YbClF (P4/nmm, no. 129) (T = 300 K) was studied in DFT (r2SCAN), where its κL along a in a single 100 nm grain equals 2.7 W/m·K, its intragranular κ_lat along the b axis (grain size 100 nm) equals 2.7 W/m·K and its c-axis lattice thermal conductivity of a single 100 nm grain equals 1.1 W/m·K.